Within HSE06 + SOC, CdIn₄As₄S (R3m, No. 160) is found to have an intrinsic carrier density at 300 K of 7.5e+14 cm^-3, an intrinsic carrier density at 600 K of 1e+17 cm^-3 and an intrinsic carrier density at 900 K of 7.4e+17 cm^-3.

Ca₃Ga₂Ge₃O₁₂ (Ia-3d, No. 230) was studied in r2SCAN, where its computed E_g (direct) equals 3.96 eV.

Within r2SCAN, HfRhIn (Cmcm, No. 63) is found to have a Fermi-level density of states of 0.30 per eV per atom.

Within r2SCAN, the La 3d core level of LaTiNbO6 (C2) (reference: fcc lanthanum, in space group 225) is found to have a core-level shift in the initial-state approximation of -3.29 eV.

Within r2SCAN + SOC, FePdPtAg (P4mm, No. 99) is found to have a palladium orbital moment m_orb for S ∥ c of 0.031 Bohr magnetons and a silver orbital moment m_orb for S ∥ c of 0.002 Bohr magnetons.

Within r2SCAN, Cu6Zn3As4S12 (R3) is found to have a hole effective mass m_h* in the (001) plane of 0.63 m₀ and a hole effective mass along c of 1.4 m₀.

Within r2SCAN, Cr₂GeVSe₆ (R3, No. 146) is found to have a magnetization of 0.43 T and a P(E_F) of 44 %.

K3BP2 (C2/c) was studied in HSE06+D3, where its formation energy from the elements equals -0.5 eV atom⁻¹.

Within r2SCAN, AgVO3 (R-3) is found to have a √⟨u_c²⟩ of Ag at 298 K of 0.101 Å, a √⟨u_⊥c²⟩ of Ag at 298 K of 0.125 Å, a √⟨u_c²⟩ of V at 298 K of 0.086 Å, a √⟨u_⊥c²⟩ of V at 298 K of 0.096 Å, a √⟨u_c²⟩ of O at 298 K of 0.107 Å and a √⟨u_⊥c²⟩ of O at 298 K of 0.109 Å.

Within r2SCAN, Sr6Ru3O14 (P3) is found to have an atomic volume of 16 Å^3/atom.

Nb₁₂WSn₃ (Pmmm, No. 47) was studied in r2SCAN, where its nearest-neighbour spacing d(Nb–Nb) equals 2.48 Å, its distance between the nearest niobium and tungsten atoms equals 2.87 Å and its distance between the nearest niobium and tin atoms equals 2.94 Å.

LiBa₂TcN₄ (P2₁/m, No. 11) was studied in r2SCAN, where its principal EFG component V_zz at the Li site equals 0.39 ×10²¹ V/m², its EFG asymmetry parameter η at the Li site equals 0.16, its Li NQCC (absolute value) equals 0.375 MHz, its highest Li NQR frequency equals 0.188 MHz, its principal EFG component V_zz at the Tc site equals 1.46 ×10²¹ V/m² and its EFG asymmetry parameter η at the Tc site equals 0.70.

CsCuHfSe₂S (Cmcm, No. 63) was studied in r2SCAN + SOC, where its spin splitting of the valence band equals 0.00 meV, its spin-splitting parameter α of the valence band equals 0.00 eV Å, its magnitude of the conduction-band spin splitting equals 0.00 meV and its conduction-band spin-splitting coefficient α equals 0.00 eV Å.

Within r2SCAN, Ta₂Se₃ (P2₁/m, No. 11) is found to have a distance between the nearest tantalum and selenium atoms of 2.51 Å.

Within PBEsol, red ZnP₂ (-2.25% uniaxial strain along [001]) (remark: without LO-TO splitting) is found to have an ω_max(Γ) of 479 cm⁻¹.

Ba2Rh2SnSi (P4mm) was studied in r2SCAN+rVV10, where its barium 5p occupation number per atom equals 6.0, its DOS-weighted average of E − E_F over occupied Ba 5p states equals -14.14 eV, its rhodium 4d occupation number per atom equals 8.5, its DOS-weighted average of E − E_F over occupied Rh 4d states equals -2.82 eV, its tin 5s occupation number per atom equals 1.6 and its DOS-weighted average of E − E_F over occupied Sn 5s states equals -7.58 eV.

Within r2SCAN+U, Fe₃CrO₆ (I-4m2, No. 119) (remark: with most of the surface rearranged) is found to have an area-weighted mean surface energy from the Wulff construction of 0.94 J m-2, a Wulff area fraction of the main facet family of 49 %, a flatness of the equilibrium crystal shape of 1.64, an elongation of the equilibrium crystal shape of 1, a sphericity of the equilibrium crystal shape of 0.80 and a formation energy at a particle size of 5 nm of -1.723 eV atom⁻¹.

Within r2SCAN, MnNi₂Al₃ (P4/mmm, No. 123) (remark: the magnetic order is undecided) is found to have a magnetic moment per atom of 0.5 Bohr magnetons per atom.

Within r2SCAN, Sc5Sn3Se (P63/mcm) is found to have a formation energy from the elements of -1.0 eV atom⁻¹.

MgY₃C (Pm-3m, No. 221) was studied in r2SCAN-L, where its atomic volume equals 25 Å^3/atom.

Within PBEsol+DMFT, Heusler Co₂MnGa (-1% biaxial strain in the (111) plane) is found to have a largest paramagnetic-state d-shell local moment at long times of 3.255 Bohr magnetons and a largest instantaneous d-electron local moment of 3.474 Bohr magnetons.

Within HSE06, CuInSn (P2/m, No. 10) (on the lattice of AgInSn) is found to have a computed energy band gap of 0.0 eV.

RbNaFe2Cl8 (C2/m) was studied in r2SCAN+U+rVV10, where its average Rb Bader charge equals 0.90 e, its average Na Bader charge equals 0.89 e, its average Fe Bader charge equals 1.63 e and its average Cl Bader charge equals -0.63 e.

Within r2SCAN, Zr₄PbGe (Imma, No. 74) is found to have a density of 8.117 g/cm³, an average distance from each atom to its closest neighbor of 2.871 Å, a lattice parameter along the a axis of 5.742 Å, a cell parameter along the b axis of 5.782 Å, a lattice parameter c of 15.89 Å and a mean Pb-site bond distance (CN = 9) of 2.985 Å.